Calculated properties

- AgCl6I in Fm-3m, no. 225: LDA shear modulus (Hill average) 12.94 GPa, Young's modulus (Hill average) 34.97 GPa, elastic constant C11 86.48 GPa, elastic constant C12 15.54 GPa, elastic constant C44 5.54 GPa, Poisson's ratio (Hill average) 0.351
- BaCoO8Te2 in C2/m, no. 12: PET-OMat-S (machine-learned potential) shear modulus (Hill average) 18.40 GPa, Young's modulus (Hill average) 46.61 GPa, Poisson's ratio (Hill average) 0.267, longitudinal speed of sound in a polycrystal 3.545 km/s, transverse speed of sound in a polycrystal 1.999 km/s, elastic Debye temperature 255.4 K
- GaAl2Bi3 in P3m1, on the lattice of GaAl2Sb3: r²SCAN shear modulus (Hill average) 25.52 GPa, Young's modulus (Hill average) 67.69 GPa, elastic constant C11 104.4 GPa, elastic constant C12 48.26 GPa, elastic constant C13 42.18 GPa, elastic constant C33 109.6 GPa
- full-Heusler MnRh2Sb in Fm-3m, no. 225: HSE (remark: doubtful: the cell is unstable against strain in DFT) shear modulus (Hill average) 82.55 GPa, Young's modulus (Hill average) 214.3 GPa, elastic constant C11 264.7 GPa, elastic constant C12 132.7 GPa, elastic constant C44 95.88 GPa, Poisson's ratio (Hill average) 0.298
- InSeTeY in R3m, no. 160: SevenNet-0 (machine-learned potential) shear modulus (Hill average) 15.10 GPa, Young's modulus (Hill average) 39.33 GPa, elastic constant C11 54.90 GPa, elastic constant C12 19.95 GPa, elastic constant C13 23.53 GPa, elastic constant C33 54.87 GPa
- Cs2I4InLi in P2/m, no. 10: GGA-PBEsol shear modulus (Hill average) 5.55 GPa, Young's modulus (Hill average) 14.68 GPa, Poisson's ratio (Hill average) 0.323, longitudinal speed of sound in a polycrystal 2.225 km/s, transverse speed of sound in a polycrystal 1.137 km/s
- BaCaZn in P4/nmm, no. 129: PET-OMAD-S (machine-learned potential) shear modulus (Hill average) 12.19 GPa, Young's modulus (Hill average) 29.91 GPa, elastic constant C11 38.74 GPa, elastic constant C12 8.39 GPa, elastic constant C13 11.51 GPa, elastic constant C33 25.83 GPa
- wurtzite HgS: r²SCAN shear modulus (Hill average) 14.63 GPa, Young's modulus (Hill average) 40.49 GPa, elastic constant C11 78.81 GPa, elastic constant C12 51.33 GPa, elastic constant C13 42.76 GPa, elastic constant C33 90.11 GPa
- Bi2CsFe2 in I4/mmm, no. 139: PET-OMat-S (machine-learned potential) shear modulus (Hill average) 20.06 GPa, Young's modulus (Hill average) 51.13 GPa, elastic constant C11 58.34 GPa, elastic constant C12 31.86 GPa, elastic constant C13 27.98 GPa, elastic constant C33 49.44 GPa
- Sr3TaN3 in Cmcm: SevenNet-0+D3(BJ) (machine-learned potential) shear modulus (Hill average) 31.19 GPa, Young's modulus (Hill average) 81.94 GPa, Poisson's ratio (Hill average) 0.314, longitudinal speed of sound in a polycrystal 4.402 km/s, transverse speed of sound in a polycrystal 2.294 km/s, elastic Debye temperature 284.2 K
- ScCu4As2 in P42/mnm: PET-OMat-S (machine-learned potential) shear modulus (Hill average) 39.48 GPa, Young's modulus (Hill average) 105.8 GPa, elastic constant C11 156.2 GPa, elastic constant C12 87.73 GPa, elastic constant C13 79.70 GPa, elastic constant C33 185.7 GPa
- MgZn5S6 in C222, on the lattice of MgCd5S6: PET-MAD-S 1.6 (machine-learned potential) shear modulus (Hill average) 25.17 GPa, Young's modulus (Hill average) 56.64 GPa, Poisson's ratio (Hill average) 0.125, longitudinal speed of sound in a polycrystal 4.408 km/s, transverse speed of sound in a polycrystal 2.885 km/s, elastic Debye temperature 322.4 K
- Mn5AlSi4 in P4/mmm: PET-OMat-S (machine-learned potential) (remark: doubtful: it relaxed to a cell whose proportions differ from the given one's by over 8%) shear modulus (Hill average) 54.55 GPa, Young's modulus (Hill average) 147.8 GPa, elastic constant C11 223.8 GPa, elastic constant C12 158.3 GPa, elastic constant C13 151.8 GPa, elastic constant C33 177.7 GPa
- SnGeSi10 in P3m1: GGA-PBEsol shear modulus (Hill average) 49.48 GPa, Young's modulus (Hill average) 124.1 GPa, elastic constant C11 153.0 GPa, elastic constant C12 55.86 GPa, elastic constant C13 41.50 GPa, elastic constant C33 174.2 GPa
- AsNbPTa in Pc, no. 7: SevenNet-l3i5 (machine-learned potential) shear modulus (Hill average) 87.78 GPa, Young's modulus (Hill average) 227.2 GPa, Poisson's ratio (Hill average) 0.294, longitudinal speed of sound in a polycrystal 5.675 km/s, transverse speed of sound in a polycrystal 3.064 km/s, elastic Debye temperature 397.1 K
- Y2Ag2HfZrS8 in C2/m: MACE-MPA-0 (machine-learned potential) shear modulus (Hill average) 22.73 GPa, Young's modulus (Hill average) 60.49 GPa, Poisson's ratio (Hill average) 0.331, longitudinal speed of sound in a polycrystal 4.446 km/s, transverse speed of sound in a polycrystal 2.236 km/s, elastic Debye temperature 258.8 K
- Hg4SSeTe2 in I-4, no. 82: Stillinger-Weber (force field) shear modulus (Hill average) 16.78 GPa, Young's modulus (Hill average) 45.22 GPa, elastic constant C11 66.42 GPa, elastic constant C12 41.53 GPa, elastic constant C13 40.65 GPa, elastic constant C33 65.27 GPa
- Mg4Zn3CdSe8 in C2: PET-MAD-S 1.6 (machine-learned potential) shear modulus (Hill average) 21.13 GPa, Young's modulus (Hill average) 55.86 GPa, Poisson's ratio (Hill average) 0.322, longitudinal speed of sound in a polycrystal 4.340 km/s, transverse speed of sound in a polycrystal 2.224 km/s, elastic Debye temperature 252.9 K
- Co2P in I4/mmm, no. 139: GGA-PBEsol shear modulus (Hill average) 121.4 GPa, Young's modulus (Hill average) 313.0 GPa, highest zone-centre vibration of the computed cell 445.8 cm⁻¹, Poisson's ratio (Hill average) 0.289, longitudinal speed of sound in a polycrystal 7.403 km/s, transverse speed of sound in a polycrystal 4.030 km/s
- O9Si4Sr in P-6c2, no. 188: SevenNet-l3i5 (machine-learned potential) shear modulus (Hill average) 70.27 GPa, Young's modulus (Hill average) 179.5 GPa, elastic constant C11 211.0 GPa, elastic constant C12 69.86 GPa, elastic constant C13 91.39 GPa, elastic constant C33 304.8 GPa
- MgPb4Se5 in C2/m, no. 12: SevenNet-l3i5 (machine-learned potential) shear modulus (Hill average) 23.00 GPa, Young's modulus (Hill average) 59.38 GPa, Poisson's ratio (Hill average) 0.291, longitudinal speed of sound in a polycrystal 3.256 km/s, transverse speed of sound in a polycrystal 1.769 km/s, elastic Debye temperature 193.1 K
- Cd6S2SeTe3 in Cm, no. 8: Stillinger-Weber (force field) shear modulus (Hill average) 25.62 GPa, Young's modulus (Hill average) 65.38 GPa, highest zone-centre vibration of the computed cell 344.5 cm⁻¹, energy of mixing from Cd3STe2 and Cd3SSe2 in the P3m1 structure 5.279 meV/atom, Poisson's ratio (Hill average) 0.276, longitudinal speed of sound in a polycrystal 3.845 km/s
- CdPb2STe2 in P-3m1, no. 164: PET-MAD-S 1.6 (machine-learned potential) shear modulus (Hill average) 18.94 GPa, Young's modulus (Hill average) 50.20 GPa, elastic constant C11 71.78 GPa, elastic constant C12 37.93 GPa, elastic constant C13 36.16 GPa, elastic constant C33 67.38 GPa
- AgAu in Pbcm, no. 57, superlattice with a 2 + 2 repeat: EAM (force field) shear modulus (Hill average) 32.22 GPa, Young's modulus (Hill average) 89.06 GPa, Poisson's ratio (Hill average) 0.382, longitudinal speed of sound in a polycrystal 3.358 km/s, transverse speed of sound in a polycrystal 1.468 km/s, elastic Debye temperature 192.2 K
- Ga8B4AsPSb10 in Cm: PET-OMAD-S (machine-learned potential) shear modulus (Hill average) 33.76 GPa, Young's modulus (Hill average) 86.18 GPa, Poisson's ratio (Hill average) 0.276, Vickers hardness (empirical estimate) 5.098 GPa, longitudinal speed of sound in a polycrystal 4.385 km/s, transverse speed of sound in a polycrystal 2.438 km/s
- OsPd5 in Cmmm, no. 65: MACE-MPA-0 (machine-learned potential) shear modulus (Hill average) 71.99 GPa, Young's modulus (Hill average) 190.8 GPa, Poisson's ratio (Hill average) 0.325, longitudinal speed of sound in a polycrystal 4.579 km/s, transverse speed of sound in a polycrystal 2.331 km/s, elastic Debye temperature 314.7 K
- AlScSi in I41md, no. 109: SevenNet-l3i5 (machine-learned potential) shear modulus (Hill average) 31.62 GPa, Young's modulus (Hill average) 85.34 GPa, elastic constant C11 126.2 GPa, elastic constant C12 74.40 GPa, elastic constant C13 77.06 GPa, elastic constant C33 143.4 GPa
- C2MnW in P63/mmc, no. 194: SevenNet-0 (machine-learned potential) shear modulus (Hill average) 101.0 GPa, Young's modulus (Hill average) 272.9 GPa, elastic constant C11 408.0 GPa, elastic constant C12 246.8 GPa, elastic constant C13 231.0 GPa, elastic constant C33 546.1 GPa
- BCCo2In2Ni4 in I4/mmm, no. 139: SevenNet-l3i5 (machine-learned potential) shear modulus (Hill average) 31.84 GPa, Young's modulus (Hill average) 89.14 GPa, elastic constant C11 180.3 GPa, elastic constant C12 165.1 GPa, elastic constant C13 88.54 GPa, elastic constant C33 292.4 GPa
- Mo2TaW3 in P4/mmm, no. 123: EAM (force field) shear modulus (Hill average) 125.9 GPa, Young's modulus (Hill average) 326.0 GPa, elastic constant C11 427.9 GPa, elastic constant C12 183.5 GPa, elastic constant C13 184.6 GPa, elastic constant C33 426.0 GPa
- Br6CsMn2Rb in P-6m2, no. 187: GGA-PBEsol (remark: not the ground state) shear modulus (Hill average) 4.22 GPa, Young's modulus (Hill average) 11.60 GPa, highest zone-centre vibration of the computed cell 225.2 cm⁻¹, largest spin moment on one atom 4.455 μB, energy of mixing from CsMnBr3 and RbMnBr3 in the P63/mmc structure 0.644 meV/atom, Poisson's ratio (Hill average) 0.374
- AgBC4P4 in P-43m, no. 215: GGA-PBEsol shear modulus (Hill average) 0.94 GPa, Young's modulus (Hill average) 2.78 GPa, elastic constant C11 34.19 GPa, elastic constant C12 33.36 GPa, elastic constant C44 1.60 GPa, highest zone-centre vibration of the computed cell 1482 cm⁻¹